Simulation summary

Task: estimate the r2SCAN meta-GGA result for Cu3ZrO4 [P-1].
Answer: site magnetic moment (max.) 0.36 μB, magnetisation μ$_{0M}$ 0.00 T and E(lowest non-FM order) − E(FM) -14 meV per magnetic atom

Task: estimate the r²SCAN+U result for MnGeSiO$_6$ [#31].
Answer: site magnetic moment (max.) 2.50 μB, magnetisation μ$_{0M}$ 0.00 T and E(lowest non-FM order) − E(FM) -18 meV per magnetic atom